BaMgAu2Zn2 [C2/m, monoclinic]
functional: PBEsol
volume: 21.9 Å³ per atom

Ti3Rh2Ir [P4/mmm, tetragonal]
functional: r2SCAN
interband ε2 (3 eV): 23
interband ε2 (5 eV): 13

La12Rh6Sn [Im-3, cubic]
functional: r2SCAN
field gradient Vzz (Sn): 0.00 ×10²¹ V/m²

Ta13Nb3 [Amm2, orthorhombic]
functional: r2SCAN
plasma frequency: 8.05 eV
rms Fermi velocity: 5.94 ×10⁵ m/s
resistivity times mean free path: 4.72 ×10⁻¹⁶ Ω m²
lowest plasma frequency: 7.99 eV
highest plasma frequency: 8.15 eV
resistivity times mean free path along best axis: 4.60 ×10⁻¹⁶ Ω m²

CaF2-type cobalt disilicide
functional: r2SCAN
shear modulus: 80 GPa
Young's modulus: 211 GPa
measured: Young's modulus 160 GPa

TaTeSe [P-3m1]
functional: PBEsol
volume: 24.0 Å³ per atom

La3Ni [Pnma]
functional: PBE+D3
formation energy: -0.17 eV per atom
measured: formation enthalpy -52.1 kJ/mol

Cu7Be6(100) surface [P4/m, tetragonal]
functional: r2SCAN
surface energy: 1.98 J/m²

Sc6AgAu5 [Cmmm]
functional: r2SCAN
colour CIELAB (L*): 64
colour CIELAB (a*): 17
colour CIELAB (b*): 6
colour CIELAB (C*): 17

C10H12I4N2Pb [P21/c, monoclinic]
functional: r²SCAN + SOC
valence spin splitting: 0.00 meV
valence spin splitting coefficient α: 0.00 eV Å
conduction spin splitting: 0.00 meV
conduction spin splitting coefficient α: 0.00 eV Å

KInTe2(100) surface [I4/mcm, tetragonal], Te-terminated, with KIn beneath, from the bulk band edges
functional: HSE06
surface ionization energy: 5.81 eV

Ba3Cu2Ag4 [C2/m, monoclinic]
functional: r2SCAN
absorption of a small sphere in water (400 to 700 nm): 30 μm²/μm³
absorption of a small sphere in water (700 to 1350 nm): 7.7 μm²/μm³

Ba2MgB6O12 [R-3, rhombohedral], missing Mg atom, in the growth that favours it most
functional: r²SCAN with HSE06 band edges
formation energy with Fermi level at valence band top (charge +2): 4.60 eV
formation energy with Fermi level at valence band top (charge +1): 5.22 eV
formation energy with Fermi level at valence band top (charge -1): 6.82 eV
formation energy with Fermi level at valence band top (charge -2): 9.17 eV

Mg15In4Sn [P4/mmm]
functional: r2SCAN
plasma frequency: 6.75 eV
rms Fermi velocity: 10.2 ×10⁵ m/s
resistivity times mean free path: 11.5 ×10⁻¹⁶ Ω m²
lowest plasma frequency: 6.22 eV
highest plasma frequency: 7.00 eV
resistivity times mean free path along best axis: 10.8 ×10⁻¹⁶ Ω m²

Ta2NbCN2 [Cm]
functional: r2SCAN
volume: 11.0 Å³ per atom

Cu2InS3 [Cc]
functional: r2SCAN
resistivity times mean free path along worst axis: 32.9 ×10⁻¹⁶ Ω m²

ordered inverse spinel magnesium indate [P4122, tetragonal], temperature: 900, bands: hse06, carriers: electrons, doping: 19
functional: AMSET without the carriers' screening of phonons (r²SCAN's bands fitted to HSE06's, with spin-orbit coupling)
Seebeck coefficient with 10¹⁹ electrons per cm³ at 900 K by AMSET: -259 μV/K
peak power factor with electrons at 900 K by AMSET: 2.8 μW/(cm K²)
peak power factor with electrons at 900 K by AMSET along the best axis: 2.8 μW/(cm K²)
ratio of the best axis's peak power factor with electrons at 900 K by AMSET to the worst axis's at that doping: 1.0
peak figure of merit with electrons at 900 K for an assumed lattice: 0.20

LiTlPbI4 [P21/m, monoclinic]
functional: r²SCAN+rVV10
field gradient Vzz (Pb): 19.2 ×10²¹ V/m²
field gradient's asymmetry (Pb): 0.34

Zr2Ni2Ge [C2/c, monoclinic]
functional: r2SCAN
electrons per atom (filled shells, Ge 4p): 3.2
band centre from the Fermi level (filled shells, Ge 4p): -3.61 eV

CuFeCr4Se8 [F-43m]
functional: r2SCAN
rms displacement along one axis at 0 K (Cu): 0.048 Å
rms displacement along one axis at 0 K (Fe): 0.044 Å
rms displacement along one axis at 0 K (Cr): 0.043 Å
rms displacement along one axis at 0 K (Se): 0.040 Å

Hf3Ru3GeAs2 [P-62m, hexagonal]
functional: r2SCAN
states at Fermi level with spin-orbit coupling: 0.45 per eV per atom

In2AlAs3 [Imm2, orthorhombic], on the lattice of In2AlP3
functional: B3LYP
calculated band gap: 2.04 eV

BaSrAgZn [Amm2, orthorhombic]
functional: r2SCAN
shear modulus: 8.1 GPa
Young's modulus: 21.7 GPa
Poisson ratio: 0.34
density: 4.85 g/cm³
hydrostatic bulk modulus: 22.0 GPa
universal anisotropy index: 0.60

Sc6In5Sn [Immm, orthorhombic]
functional: r2SCAN
nearest neighbours (Sc–In): 3.11 Å
nearest neighbours (Sc–Sn): 3.12 Å